Calculations on BaCuTeF in #129 with PBEsol yield a volume of the conventional unit cell of 176.5 Å³ and a number of formula units Z of 2.

Calculations on PtCoSi in #216 with r2SCAN yield a volume of the conventional unit cell of 163.2 Å³ and a number of formula units Z of 4.

Calculations on NaFe₅O₈ in #160 with r2SCAN yield a volume of the conventional unit cell (hexagonal axes) of 910.6 Å³ and a number of atoms in the cell of 84.

With r2SCAN, we obtain for MgAuCu2 in I4/mmm a volume of the conventional unit cell (Z = 2) of 114.9 Å³ and a volume per atom of 14.36 Å³.